When Ga8P7As (F-43m) is calculated with PET-OMat-S (machine-learned potential), the conventional cell volume is 1358 Å³ and the number of formula units Z is 4. We ran r2SCAN+U on Sr2YCoO5 (C2/m) and found that its conventional cell volume (36 atoms) is 471.6 Å³. We ran r2SCANh on Cd2AlPN4 (P-42m) and found that its conventional cell volume (8 atoms) is 95.12 Å³. We ran r2SCAN+rVV10 on Al3SbTe3 (R3m) and found that its conventional cell volume (hexagonal axes) is 640.9 Å³ and its number of atoms in the cell is 21. When U2SeS (R-3m) is calculated with r2SCAN, the conventional cell volume (hexagonal axes) is 284.2 Å³, the number of atoms in the cell is 12 and the volume per atom is 23.68 Å³. When kesterite-type copper zinc silicon sulfide is calculated with r2SCAN, the conventional cell volume (16 atoms) is 286.7 Å³ and the volume per atom is 17.92 Å³. When KLiS (P4/nmm) is calculated with r2SCAN, the conventional cell volume is 129.1 Å³, the number of formula units Z is 2 and the volume per atom is 21.52 Å³. We ran r2SCAN on Mo2Ru3 (P-3m1) and found that its conventional cell volume is 145.0 Å³, its number of atoms in the cell is 10 and its volume per atom is 14.50 Å³. When Pd3Bi2S2 (I213) is calculated with r2SCAN+rVV10, the conventional cell volume (28 atoms) is 578.5 Å³. When Ag2YGaGeO6 (C2) is calculated with PBEsol, the conventional cell volume is 309.0 Å³ and the number of atoms in the cell is 22. When Ni2CoSn (Cmcm) is calculated with PBEsol, the conventional cell volume is 198.4 Å³ and the number of atoms in the cell is 16. We ran rev-vdW-DF2 on chromium disulfide (P-3m1) and found that its conventional cell volume is 50.26 Å³ and its number of atoms in the cell is 3. We ran r2SCAN+rVV10 on CsAgRu2O6 (P-31m) and found that its conventional cell volume (Z = 1) is 167.3 Å³. We ran AM05 on Cr3Si-type Nb3Sb and found that its conventional cell volume is 142.8 Å³, its number of formula units Z is 2 and its volume per atom is 17.85 Å³. We ran WC on AgAlSTe (Cc) and found that its conventional cell volume (16 atoms) is 400.6 Å³. We ran r2SCAN on Ag5Sb4 (I4/mmm) and found that its conventional cell volume is 394.9 Å³ and its number of formula units Z is 2. We ran r2SCAN on TiNb3O6 (R-3) and found that its conventional cell volume (hexagonal axes, 60 atoms) is 784.2 Å³ and its volume per atom is 13.07 Å³. When Ba4SeS3 (P2/m) is calculated with r2SCAN+rVV10, the conventional cell volume is 263.8 Å³ and the number of formula units Z is 1. We ran LDA on LiTaOsGe (F-43m) and found that its conventional cell volume is 220.8 Å³, its number of formula units Z is 4 and its volume per atom is 13.80 Å³. When Fe4Pt4Ni3Pd (P1) is calculated with EAM (force field), the conventional cell volume is 149.2 Å³ and the number of atoms in the cell is 12. When Hf2ZrRu3Co3Al3 (Imm2) is calculated with vdW-DF3-opt1, the conventional cell volume is 340.7 Å³ and the number of formula units Z is 2. When CdZnS2 (P3m1) is calculated with PBE, the conventional cell volume is 92.22 Å³, the number of formula units Z is 1 and the volume per atom is 23.05 Å³. We ran PBEsol on Bi3Sb2Se2 (C2/m) and found that its conventional cell volume is 435.2 Å³ and its number of formula units Z is 2. We ran r2SCAN+rVV10 on Ba9O8 (I4/mmm) and found that its conventional cell volume (Z = 2) is 761.6 Å³ and its volume per atom is 22.40 Å³.